compound & space group & case & measured & theory & remark & result \\
\hline
Zr4RhAg & Cmmm & - & - & PBEsol & - & formation enthalpy -0.3 eV per atom \\
lanthanum tantalate(101) surface & I41/a & 9.7-Å-thick slab & - & PBEsol & - & surface IP 5.3 eV \\
TiAgIn2 & P4/mmm & - & - & r2SCAN & - & EFG tensor eigenvalue V_zz for In 12.0 ×10²¹ V/m²; asymmetry parameter of the electric field gradient at In 0.12; In quadrupolar coupling constant C_Q (absolute value) 224 MHz; highest pure quadrupole resonance frequency of indium 37.3 MHz \\
cryolite-type sodium hexafluorovanadate(III) & - & - & - & r2SCAN+U & - & isochoric specific heat capacity (298 K) 0.923 kJ/(kg K) \\
LiSrSb & Pnma & - & - & r2SCAN+rVV10 & - & ΔE_hull 0.0 meV/atom; cohesive energy 3.26 eV per atom; density 4.41 g/cc; formation enthalpy with spin-orbit coupling -1.140 eV per atom \\
Y3ScS6 & P21/m & - & - & HSE06 + spin-orbit coupling & - & intrinsic Seebeck coefficient at 900 K -89 μV K⁻¹ \\
Ba2ScPuO6 & Fm-3m & - & - & r2SCAN+U & - & nearest-neighbour Sc–O distance 2.11 Å; nearest-neighbour Pu–O distance 2.13 Å; nearest-neighbour Ba–O distance 3.00 Å \\
Cs2NbIBr5 & I4mm & - & - & r2SCAN+rVV10 & - & absolute local spin moment on Nb including SOC 0.69 Bohr magnetons; spin contribution to the total magnetic moment with SOC 1.00 μB per formula unit \\
Y2Mg5 & Ibam & - & - & r2SCAN & - & number of electrons in occupied 4d states per Y atom 2.4; centroid of the occupied Y 4d PDOS (E_F = 0) -1.05 eV \\
stack of two TaPd2Te2 monolayers & - & - & - & r2SCAN+rVV10 & - & normal stiffness 46.6 GPa/nm; shear stiffness 14.3 GPa/nm; vdW gap between facing atomic planes 3.300 Å \\
Hf2Cr3Al & R-3m & - & - & r2SCAN & - & modulus of elasticity in shear 66.2 GPa; modulus of elasticity 160 GPa; Poisson's ratio σ 0.21; density 8.90 g/cc; B 91.4 GPa; universal elastic anisotropy index 0.27 \\
Ba2CrMoO6 & I4/mmm & - & - & r2SCAN+U & - & mean atomic volume 13 Å³ per atom \\
Mg2Pd3Sn & Cmmm & - & - & r2SCAN & - & reflectance (λ = 450 nm) 42 %; reflectance (λ = 550 nm) 49 %; reflectance (λ = 633 nm) 64 %; reflectance (λ = 650 nm) 68 % \\
KLi2MoF6 & C2 & - & - & r2SCAN+U & - & nearest-neighbour Li–F distance 1.79 Å; nearest-neighbour Mo–F distance 2.06 Å; nearest-neighbour K–F distance 2.65 Å \\
molybdenum(VI) oxide-II & P21/m & interstitial O (O_i) & - & r2SCAN+rVV10 with HSE06 band edges & - & unpaired-electron count n_unp at a net charge of +1 1; unpaired-electron count n_unp at a net charge of 0 0.00; unpaired-electron count n_unp at a net charge of -2 0.00 \\
Sc4RhGa2Al & R-3m & - & - & r2SCAN & - & free-carrier plasma energy without interband screening 3.48 eV; lowest-energy plasmon 13.77 eV; total solar absorptance of an opaque surface 46 %; visible transmittance T_vis at a film thickness of 10 nm 27 %; hyperbolic bandwidth 0.00 eV; average interband ε₂ between 800 and 2500 nm 31 \\
KBC & P63/mmc & - & - & r2SCAN+D3(BJ) & - & mean atomic volume 11 Å³ per atom \\
Mg2Pt3Zn3 & Amm2 & - & - & HSE06 & - & electronic density of states near the Fermi level (within about 0.2 eV) 0.195 states/eV per atom \\
Sr2PdAg3Sn4 & P-4m2 & - & - & r2SCAN & - & Pd quadrupolar coupling constant C_Q (absolute value) 22.3 MHz; highest pure quadrupole resonance frequency of palladium 6.70 MHz \\
AgGa0.367Al0.633O2 & R-3m & random alloy & - & HSE06 & - & calculated band gap 2.5 eV \\
amorphous La0.49Ti0.23Zr0.16Sc0.12O1.695 & - & - & - & r2SCAN+rVV10 & a learned potential made the glass & density 5.47 g/cc \\
CsMgH3 & R-3m & Sc substituting for Mg (Sc_Mg), 6c site at fractional coordinates (0, 0, 0.38), chemical potentials from the compound's predicted decomposition products & - & r2SCAN with HSE06 band edges & - & formation energy at the VBM for charge state +1 -1.32 eV; formation energy at the VBM for charge state 0 1.48 eV; formation energy at the VBM for charge state -1 5.76 eV \\
Hf3RuIr2 & Cmmm & 99Ru Mössbauer effect & - & r2SCAN & - & Ru isomer shift relative to Ru metal -0.13 mm/s; electric quadrupole interaction parameter eQV_zz for ruthenium -0.14 mm/s; EFG tensor eigenvalue V_zz for Ru -1.78 ×10²¹ V/m²; asymmetry parameter of the electric field gradient at Ru 0.07 \\
Mg2In3TiS8 & R-3m & - & - & r2SCAN & - & volume magnetization μ_0M 0.038 T \\
SrPd6Sb4 & P-6m2 & - & - & r2SCAN & - & imaginary part of the dielectric constant due to interband transitions at 0.5 eV 90; imaginary part of the dielectric constant due to interband transitions at 0.75 eV 61; imaginary part of the dielectric constant due to interband transitions at 1 eV 30; imaginary part of the dielectric constant due to interband transitions at 1.25 eV 27; imaginary part of the dielectric constant due to interband transitions at 1.5 eV 18; imaginary part of the dielectric constant due to interband transitions at 2 eV 11 \\
Li6Nb2O7 & P-1 & - & - & r2SCAN & has imaginary modes & phonon ω_min (imaginary modes negative) -53 cm-1; highest lattice vibrational frequency 815 cm-1; highest LO phonon frequency at Γ 814 cm-1 \\
Li2SrMnCl6 & R3 & - & - & r2SCAN+U shifted to the HSE06 gap & - & direct optical absorption onset E_onset at 1 μm⁻¹ 6.42 eV; calculated optical absorption onset relative to E_g 0.59 eV; direct optical absorption onset E_onset at 10 μm⁻¹ 6.57 eV; absorption coefficient at 589 nm from direct transitions 0.00 per μm; ideal solar conversion efficiency of a 0.5 micron thick PV cell without phonon-assisted absorption 0.0 % \\
Sc3NbPd12 & Im-3m & - & - & r2SCAN & - & bulk modulus B_0 174 GPa \\
Ca4NiO5 & Imm2 & - & - & r2SCAN+U & - & formation enthalpy -2.8 eV per atom \\
L12 CrPt3 & Pm-3m & +1.5% biaxial strain in the (110) plane & unstrained CrPt3 (Pm-3m): ordered moment = 2.22 μB (for Cr, 300 K, ordered alloy) & WC & - & electronic density of states near the Fermi level (within about 0.2 eV) 1.220 states/eV per atom; Fermi-surface average of v_F 3.164 10⁵ m/s; spin polarisation near the Fermi level 56.46 %; maximum site-projected spin moment 2.691 Bohr magnetons \\
SrPtZnGa & R3m & - & - & r2SCAN & - & EFG tensor eigenvalue V_zz for Sr -7.84 ×10²¹ V/m²; asymmetry parameter of the electric field gradient at Sr 0.00; Sr quadrupolar coupling constant C_Q (absolute value) 57.8 MHz; highest pure quadrupole resonance frequency of strontium 9.64 MHz; EFG tensor eigenvalue V_zz for Zn 8.55 ×10²¹ V/m²; asymmetry parameter of the electric field gradient at Zn 0.00 \\
Tl2ZrI5Cl & I4mm & - & - & r2SCAN+rVV10 & - & calculated band gap 1.6 eV \\